Mo2O9SbY (C2/c, No. 15)
functional: r²SCAN+rVV10
cell volume V (Z = 8): 1584 Å³

ellisite (Tl3AsS3) (R3m)
functional: r2SCAN
cell volume V (hexagonal axes): 581.1 Å³
number of atoms in the cell: 21
volume per atom: 27.67 Å³

N3TaZr (Ibca, No. 73)
functional: r2SCAN
cell volume V: 984.8 Å³
number of formula units Z: 16

CaLa2O3Te (C2/m)
functional: r2SCAN
cell volume V (28 atoms): 576.5 Å³
volume per atom: 20.59 Å³

Zr3Si3N8 (P31c)
functional: r2SCAN
cell volume V: 378.5 Å³
number of atoms in the cell: 28

AuBr3Hg (Cm, No. 8)
functional: r²SCAN+rVV10
cell volume V (10 atoms): 293.9 Å³

simple cubic Bi
functional: r2SCAN
cell volume V (1 atom): 34.45 Å³

YInCu2Sn2S6 (C2)
functional: optB88-vdW
cell volume V (Z = 2): 512.8 Å³
volume per atom: 21.37 Å³

TiV (Pmmn, No. 59)
functional: PBEsol
cell volume V (4 atoms): 58.83 Å³
volume per atom: 14.71 Å³

CaAgAs (I4/mmm)
functional: HSE06
cell volume V: 269.9 Å³
number of formula units Z: 4

N3Ta2V (P-6m2, No. 187)
functional: PBE
cell volume V (Z = 2): 123.0 Å³
volume per atom: 10.25 Å³

NbW5 (Cmmm, No. 65)
functional: PBE
cell volume V: 196.8 Å³
number of formula units Z: 2
volume per atom: 16.40 Å³

Ti5TaAl2 (Pbam)
functional: r2SCAN
cell volume V (Z = 2): 266.4 Å³

GeH3K (P21/m, No. 11)
functional: LAK
cell volume V: 168.2 Å³
number of atoms in the cell: 10

CaCs2O4Sn (I-4, No. 82)
functional: r2SCAN
cell volume V: 356.0 Å³
number of formula units Z: 2
volume per atom: 22.25 Å³

ZnCdSbN3 (Cm)
functional: PBEsol
cell volume V: 687.4 Å³
number of formula units Z: 8

P2SbSe6Tl (Pc, No. 7)
functional: r²SCAN+rVV10
cell volume V (20 atoms): 542.0 Å³

Ba2O6ReTi (Fm-3m, No. 225)
functional: MACE-MPA-0 (machine-learned potential)
cell volume V: 538.7 Å³
number of formula units Z: 4
volume per atom: 13.47 Å³

Li4Se8Sn3 (C2/m, No. 12)
functional: r2SCAN
cell volume V: 673.2 Å³
number of atoms in the cell: 30

NOSn2 (R-3m, No. 166)
functional: SevenNet-0 (machine-learned potential)
cell volume V (hexagonal axes, Z = 3): 188.1 Å³

Na2Te (P63/mmc)
functional: PET-OMat-S (machine-learned potential)
cell volume V: 170.6 Å³
number of atoms in the cell: 6

PbCaFeBiO6 (F-43m)
functional: r2SCAN
remark: doubtful
cell volume V (Z = 4): 528.9 Å³
volume per atom: 13.22 Å³

RhPt2Zn (C2/m)
functional: BLYP
cell volume V (Z = 2): 125.3 Å³

Hg3S4Se2Zn3 (P3m1, No. 156)
functional: PET-OMat-S+D3(BJ) (machine-learned potential)
cell volume V: 283.8 Å³
number of formula units Z: 1